DFT results

tetragonal Fe4Rh4Pd5 (#87)
functional: r²SCAN
nearest-neighbour Fe–Pd distance: 2.58 Å
nearest-neighbour Fe–Rh distance: 2.61 Å